{"formula": "CuBe", "sg": "Pm-3m", "case": "(210) surface", "xc": "r2SCAN meta-GGA", "surface energy per unit area [J/m^2]": 2.17}
{"formula": "Ag₆NbCl₁₂", "sg": "R-3", "xc": "r2SCAN+rVV10", "V/N [Å³/atom]": 23.4}
{"formula": "Cd₂HgSSe₂", "sg": "P3m1", "xc": "LAK", "conduction-band effective mass [m_e]": 0.08}
{"formula": "bromellite (BeO)", "xc": "HSE06 hybrid DFT", "Debye temperature T_D [K]": 1283, "observed": "Debye temperature 1173 K (approximate)"}
{"formula": "monoclinic HfO2", "sg": "P21/c", "case": "Ca on Hf's site next to interstitial Li", "xc": "r2SCAN meta-GGA", "binding energy of the complex (energy released on pairing) for (Ca_Hf-Liᵢ)[-] formed from Ca_Hf[2-] + Liᵢ[+] [eV]": 0.77}
{"formula": "Cs₂Mg(SCN)₄·2H₂O", "sg": "C2/c", "xc": "r2SCAN+rVV10", "m*_h,b [m_e]": 15, "m_h* (4° from a) [m_e]": 15}
{"formula": "C₁₀H₁₀N₄OS", "sg": "P-1", "xc": "r2SCAN+rVV10", "enthalpy of formation [eV/atom]": -0.05}
{"formula": "SnGe₄Se₄Te", "sg": "Cm", "case": "point defect V_Ge[0] (site 4 of 4), vs. pure elements, 30 atoms/cell", "xc": "DFT (PBEsol)", "energy of formation [eV]": 0.37}
{"formula": "In(110) on top of monoclinic ZrO₂(11-1)", "xc": "r2SCAN+rVV10", "shortest distance across the interface [Å]": 2.32, "interfacial dipole shift [eV]": 0.263}
{"formula": "L12 CrPd₃", "xc": "SevenNet-l3i5 (machine-learned potential)", "remark": "not the ground state", "lowest zone-centre optic mode frequency (negative when imaginary) [cm-1]": 88.35}
{"formula": "TlGaBr4", "sg": "P21/c", "xc": "r2SCAN+rVV10", "enthalpy of formation [eV/atom]": -1.00}
{"formula": "SrCoAsO6", "sg": "P312", "xc": "r2SCAN+U and HSE06", "vibrational frequency with the highest IR intensity [cm-1]": 423, "IR intensity of the most intense mode [km/mol]": 2101, "total infrared absorption intensity [km/mol]": 7080, "highest polar longitudinal optical phonon frequency [cm-1]": 723}
{"formula": "IrWO₄", "sg": "I4₁md", "xc": "DFT (PBEsol)", "lowest zone-centre optic mode frequency (negative when imaginary) [cm-1]": 129.6}
{"formula": "La₂₁Mn₈C₁₂Bi₇ (110) surface", "sg": "Fm-3m", "case": "terminated by 2 Bi over 2 La and 4 La", "xc": "r2SCAN meta-GGA", "shift of the outer Bi atoms toward the vacuum, relative to the slab midplane [Å]": -0.29}
{"formula": "AgAu2Zn2", "sg": "P4/mbm", "xc": "r2SCAN meta-GGA", "imaginary part of the interband dielectric function at 0.5 eV": 64, "imaginary part of the interband dielectric function at 0.75 eV": 44, "imaginary part of the interband dielectric function at 1 eV": 26, "imaginary part of the interband dielectric function at 1.25 eV": 19, "imaginary part of the interband dielectric function at 1.5 eV": 24, "imaginary part of the interband dielectric function at 2 eV": 18}
{"formula": "V₆MoMn (101) surface", "sg": "P4/mmm", "case": "terminated by half a layer of V over 2 V and MoMn", "xc": "r2SCAN meta-GGA", "WF [eV]": 3.72}